DFT results

Task: estimate the SCAN result for BeMgSn2As4 in I-42m.
Answer: unit cell volume 394.7 Å³ and number of formula units Z 2

Q: What does MACE-MPA-0 (machine-learned potential) give for rhombohedral NdOF in R-3m?
A: The volume of the unit cell (hexagonal axes, 18 atoms) is 277.3 Å³ and the volume per atom is 15.41 Å³.